Q: What does DFT (PBE) give for MnV3NbTa (R3m)?
A: The cell volume (hexagonal axes, Z = 3) is 264.2 Å³.

Q: What does rigid-ion Morse (force field) give for MgSr2BaGe2O8 (P-3m1)?
A: The cell volume is 202.1 Å³ and the number of atoms in the cell is 14.

Q: What does PET-OMAD-S (machine-learned potential) give for GaAl2As2P (P3m1)?
A: The cell volume (Z = 1) is 131.9 Å³.

Task: estimate the r2SCAN+rVV10 result for MnVP (P4/nmm).
Answer: cell volume 72.66 Å³ and number of atoms in the cell 6

Q: What does DFT (PBE) give for Cd2SSe (R-3m)?
A: The cell volume (hexagonal axes) is 270.7 Å³ and the number of formula units Z is 3.

Q: What does r2SCAN meta-GGA give for NbRhNi2 (P4/mmm)?
A: The cell volume is 51.63 Å³, the number of atoms in the cell is 4 and the volume per atom is 12.91 Å³.

Q: What does PET-OMat-S (machine-learned potential) give for WGeSi (I4mm)?
A: The cell volume is 87.13 Å³ and the number of formula units Z is 2.

Task: estimate the r2SCAN+rVV10 result for ordered MgSe0.5S0.5 (P4/mmm).
Answer: cell volume (4 atoms) 75.64 Å³ and volume per atom 18.91 Å³

Q: What does r2SCAN meta-GGA give for Pb4Pd3 (C2/m)?
A: The cell volume is 321.9 Å³, the number of atoms in the cell is 14 and the volume per atom is 22.99 Å³.

Q: What does r2SCAN+U give for Mn4Co2O11 (P-1)?
A: The cell volume is 310.1 Å³ and the number of atoms in the cell is 34.

Task: estimate the r2SCAN meta-GGA result for Hf3CP (Cmcm).
Answer: cell volume (20 atoms) 317.6 Å³

Task: estimate the r2SCAN meta-GGA result for Sn2Co2Sc (Pmmn).
Answer: cell volume (10 atoms) 176.1 Å³ and volume per atom 17.61 Å³

Q: What does r2SCAN+rVV10 give for In4NAs3 (P3m1)?
A: The cell volume (Z = 1) is 197.7 Å³.

Task: estimate the HSE06 hybrid DFT result for tetragonal ZrO2.
Answer: cell volume (6 atoms) 67.02 Å³

Q: What does PET-OMat-S (machine-learned potential) give for Sc2Co2RhSn2 (Cm)?
A: The cell volume is 241.4 Å³, the number of formula units Z is 2 and the volume per atom is 17.24 Å³.

Q: What does DFT (PBEsol) give for hexagonal ε-NbN?
A: The cell volume is 84.70 Å³ and the number of atoms in the cell is 8.

Task: estimate the r2SCAN meta-GGA result for CoSi (P21/c).
Answer: cell volume (8 atoms) 84.37 Å³ and volume per atom 10.55 Å³

Task: estimate the HSE06 hybrid DFT result for Ag2Ba3P4 (C2/m).
Answer: cell volume (Z = 2) 452.9 Å³ and volume per atom 25.16 Å³

Q: What does RPBE give for zinc-blende GaP (F-43m)?
A: The cell volume is 174.6 Å³, the number of formula units Z is 4 and the volume per atom is 21.82 Å³.

Q: What does PET-OMat-S (machine-learned potential) give for BiIn2Sb (P-4m2)?
A: The cell volume (4 atoms) is 153.6 Å³ and the volume per atom is 38.41 Å³.

Task: estimate the PET-MAD-S 1.6 (machine-learned potential) result for VTa2C3 (Immm).
Answer: cell volume 125.2 Å³, number of formula units Z 2 and volume per atom 10.43 Å³

Q: What does r2SCAN+rVV10 give for NiS6F2 (C2/m)?
A: The cell volume (18 atoms) is 310.5 Å³.

Q: What does MEAM (force field) give for L12 Pd3Ni?
A: The cell volume (4 atoms) is 55.95 Å³.

Task: estimate the r2SCAN+D3(BJ) result for Fe4S2TeSe (P4mm).
Answer: cell volume 142.8 Å³, number of formula units Z 1 and volume per atom 17.86 Å³

Q: What does r2SCAN+rVV10 give for PtSe (P42/mmc)?
A: The cell volume is 85.40 Å³ and the number of atoms in the cell is 4.

Q: What does r2SCAN+D3(BJ) give for ZrNiSb (Cmcm)?
A: The cell volume is 245.3 Å³ and the number of atoms in the cell is 12.

Q: What does HSEsol give for Re2CsN5 (P321)?
A: The cell volume (8 atoms) is 152.5 Å³.

Q: What does r2SCAN meta-GGA give for Mn8Si2B3 (Pmmn)?
A: The cell volume is 281.6 Å³ and the number of formula units Z is 2.

Task: estimate the DFT-LDA result for In4S4TeSe (Imm2).
Answer: cell volume 585.3 Å³ and number of formula units Z 2

Q: What does r2SCAN+D3(BJ) give for Sb2S2Se (R-3m)?
A: The cell volume (hexagonal axes) is 376.8 Å³, the number of atoms in the cell is 15 and the volume per atom is 25.12 Å³.

Q: What does optB86b-vdW give for LuCoC2 (Amm2)?
A: The cell volume (Z = 2) is 90.08 Å³.

Q: What does DFT (PBEsol) give for Ga2Ni2Sr (I4/mmm)?
A: The cell volume (Z = 2) is 176.5 Å³.